Calculated properties

NbO(PO4) [Pnma]
functional: DFT-r2SCAN
formation energy: -2.68 eV/atom

CaAl2Si2 [I4/mmm]
functional: DFT-r2SCAN
formation energy: -0.24 eV/atom

Cs3CuZn2F9 [C2/m]
functional: r2SCAN+U
formation energy: -2.62 eV/atom

YAgBi22Al8O48 [Pm]
functional: r2SCANh
formation energy: -1.73 eV/atom

Rh2Pt6In [P4_2/mnm]
functional: DFT-r2SCAN
formation energy: -0.17 eV/atom

UB2 [P6/mmm]
functional: LAK
formation energy: -0.61 eV/atom
lab value: formation enthalpy -161.6 kJ/mol (298 K)

CuTaS2 [P63/mmc]
functional: DFT-r2SCAN
formation energy: -0.86 eV/atom

Sc2BrCl2 [C2/m]
functional: r2SCAN+rVV10
formation energy: -1.92 eV/atom

Co3SiAl2 [P4/mmm]
functional: DFT-HSE06
formation energy: -0.50 eV/atom

Sc3Cu3SeS5 [P31m]
functional: DFT-HSE06
formation energy: -1.48 eV/atom

SrPdTe [I4_1md]
functional: vdW-DF2
formation energy: -1.13 eV/atom

MnCoP [Pnma]
functional: DFT-r2SCAN
formation energy: -0.64 eV/atom

Ba3Si4Se [Pnma]
functional: DFT-r2SCAN
formation energy: -0.92 eV/atom

Rb2TeBr4F2 [C2/m]
functional: r2SCAN+rVV10
formation energy: -1.63 eV/atom

MgCdSn2Sb4 [I-4]
functional: r2SCAN+rVV10
remark: doubtful: it includes the strain energy of another functional's geometry
formation energy: -0.12 eV/atom

MgSnGe2Cl8 [P-1]
functional: r2SCAN+rVV10
formation energy: -1.28 eV/atom

Bi12PtCl12 [P1]
functional: r2SCAN+rVV10
formation energy: -0.80 eV/atom

BaEr2Se4 [Pnma]
functional: r2SCAN+rVV10
formation energy: -2.32 eV/atom

GdFeO3-type YTiO3
functional: DFT-r2SCAN
formation energy: -3.53 eV/atom

FeRuP2 [Pmc2_1]
functional: DFT-r2SCAN
formation energy: -0.51 eV/atom

Mn2CoSn [F-43m]
functional: DFT-HSE06
formation energy: 0.03 eV/atom

Na2BaPbO4 [I-42m]
functional: DFT-r2SCAN
formation energy: -1.76 eV/atom

Cu2CdGeSe4 [Aem2]
functional: BEEF-vdW
remark: doubtful: it includes the strain energy of another functional's geometry
formation energy: -0.31 eV/atom

RaMg2As2 [P-3m1]
functional: r2SCAN+rVV10
formation energy: -1.08 eV/atom

Na2Sc2RuO6 [C2/m]
functional: DFT-r2SCAN
formation energy: -2.54 eV/atom

K2Te [Fm-3m]
functional: revTPSS
formation energy: -1.08 eV/atom

RaF4 [R-3m]
functional: DFT-r2SCAN
formation energy: -2.48 eV/atom

Y3Pd2Cu [P4/mmm]
functional: r2SCAN+SOC
formation energy: -0.69 eV/atom

Ca4C3S [P1]
functional: DFT-r2SCAN
formation energy: -0.69 eV/atom

TlInP2Se6 [P-1]
functional: MS2
formation energy: -0.28 eV/atom

Ni2Fe3V(PO4)6 [R3]
functional: r2SCAN+U
formation energy: -2.18 eV/atom

ZrTiSe2Te2 [P-3m1]
functional: OFR2
remark: doubtful: it includes the strain energy of another functional's geometry
formation energy: -1.10 eV/atom